r2SCAN predicts that Mg2AuInS4 (space group I-42m, No. 121) has a maximum electronic contribution to the Pockels coefficient of 0.17 pm/V.